When NbC (niobium(IV) carbide) [R-3m] is calculated with r2SCAN, the crystallographic density Dx is 7.76 g cm⁻³, the energy relative to competing phases is 57 meV/atom, the atomisation energy per atom is 7.61 eV per atom and the DOS at the Fermi level is 0.47 per eV per atom. When NbC (NaCl-type, Fm-3m) is measured, the cohesive energy is 8.145 eV per atom. When NbC (cubic, Fm-3m) is measured, the density is 7.82 g/cm³ (298 K). When Cs3RbNi2O6 [Pm] is calculated with r2SCAN+U, the crystallographic density Dx is 4.47 g cm⁻³ and the energy relative to competing phases is 96 meV/atom. We ran PBE on CeB3N4 [P-62c] and found that its crystallographic density Dx is 5.26 g cm⁻³, its energy relative to competing phases is 147 meV/atom and its atomisation energy per atom is 6.69 eV per atom. We ran r2SCAN on Li2Cu3S3 [P-6m2] and found that its crystallographic density Dx is 3.82 g cm⁻³, its energy relative to competing phases is 163 meV/atom, its atomisation energy per atom is 3.53 eV per atom and its DOS at the Fermi level is 0.39 per eV per atom. We ran r2SCAN on NdMgPt [P-62m] and found that its crystallographic density Dx is 8.93 g cm⁻³, its energy relative to competing phases is -48 meV/atom and its DOS at the Fermi level is 0.79 per eV per atom. When BSe (boron monoselenide) [R3m] is calculated with r2SCAN+rVV10, the crystallographic density Dx is 4.58 g cm⁻³, the energy relative to competing phases is 18 meV/atom and the atomisation energy per atom is 4.71 eV per atom. When Na2CoFe2O5 [P21] is calculated with r2SCAN, the crystallographic density Dx is 3.79 g cm⁻³, the energy relative to competing phases is 55 meV/atom and the atomisation energy per atom is 4.66 eV per atom. When Ba3Ga3SbSi2O14 [P321] is calculated with r2SCAN, the crystallographic density Dx is 5.22 g cm⁻³, the energy relative to competing phases is -40 meV/atom and the atomisation energy per atom is 5.57 eV per atom. When Pr2NiCoO6 [R-3] is calculated with r2SCAN, the crystallographic density Dx is 7.36 g cm⁻³ and the energy relative to competing phases is -9 meV/atom. We ran r2SCAN on YTi2Ga4 [I4/mmm] and found that its crystallographic density Dx is 6.22 g cm⁻³, its energy relative to competing phases is 24 meV/atom, its atomisation energy per atom is 4.16 eV per atom and its DOS at the Fermi level is 0.51 per eV per atom. When CsPd2F5 [Imma] is calculated with r2SCAN, the crystallographic density Dx is 5.32 g cm⁻³, the energy relative to competing phases is -11 meV/atom and the atomisation energy per atom is 3.54 eV per atom. When Cs3SbBr6 [R-3] is calculated with r2SCAN+rVV10, the crystallographic density Dx is 3.86 g cm⁻³, the energy relative to competing phases is 56 meV/atom and the atomisation energy per atom is 2.89 eV per atom. When La2AcNpO8 [P21/m] is calculated with r2SCAN, the crystallographic density Dx is 7.14 g cm⁻³, the energy relative to competing phases is 104 meV/atom and the atomisation energy per atom is 6.55 eV per atom. We ran r2SCAN+rVV10 on hexagonal mercury oxide and found that its crystallographic density Dx is 11.21 g cm⁻³, its energy relative to competing phases is -413 meV/atom and its atomisation energy per atom is 2.24 eV per atom. In the lab, it shows a density of 11.14 g/cm³ (trigonal). In the lab, HgO (Pnma) shows a cohesive energy of 401.32 kJ/mol (enthalpy of atomisation at 298 K). When AgPb2BiSe4 [Cmmm] is calculated with r2SCAN+rVV10, the crystallographic density Dx is 8.11 g cm⁻³, the energy relative to competing phases is 33 meV/atom, the atomisation energy per atom is 3.31 eV per atom and the DOS at the Fermi level is 0.01 per eV per atom. We ran r2SCAN on PdPb7Bi2 [I4/m] and found that its crystallographic density Dx is 10.73 g cm⁻³, its energy relative to competing phases is 14 meV/atom, its atomisation energy per atom is 2.90 eV per atom and its DOS at the Fermi level is 0.36 per eV per atom. When LiCaSn [P-6m2] is calculated with r2SCAN, the crystallographic density Dx is 3.67 g cm⁻³, the energy relative to competing phases is -2 meV/atom, the atomisation energy per atom is 2.95 eV per atom and the DOS at the Fermi level is 0.33 per eV per atom. We ran r2SCAN+rVV10 on LiAgPo [F-43m] and found that its crystallographic density Dx is 6.99 g cm⁻³, its energy relative to competing phases is 69 meV/atom and its atomisation energy per atom is 2.84 eV per atom. We ran r2SCAN on Pd2HgH2 [I4/mmm] and found that its crystallographic density Dx is 12.16 g cm⁻³, its energy relative to competing phases is 42 meV/atom, its atomisation energy per atom is 2.77 eV per atom and its DOS at the Fermi level is 0.196 per eV per atom. When NaZnAs [P4/nmm] is calculated with r2SCAN, the crystallographic density Dx is 4.48 g cm⁻³, the energy relative to competing phases is -94 meV/atom and the atomisation energy per atom is 2.35 eV per atom. When CoGeF6 [R-3] is calculated with r2SCAN, the crystallographic density Dx is 4.31 g cm⁻³, the energy relative to competing phases is -96 meV/atom and the atomisation energy per atom is 4.25 eV per atom. When Ga3Sb2H3 [P21] is calculated with r2SCAN+D4, the crystallographic density Dx is 4.94 g cm⁻³. When Zr2Te3Br [P21/m] is calculated with r2SCAN+rVV10, the crystallographic density Dx is 5.86 g cm⁻³, the energy relative to competing phases is 30 meV/atom, the atomisation energy per atom is 4.65 eV per atom and the DOS at the Fermi level is 0.45 per eV per atom. We ran r2SCAN on Na2Be2Si3O9 [Pnma] and found that its crystallographic density Dx is 2.57 g cm⁻³, its energy relative to competing phases is 5 meV/atom and its atomisation energy per atom is 5.95 eV per atom.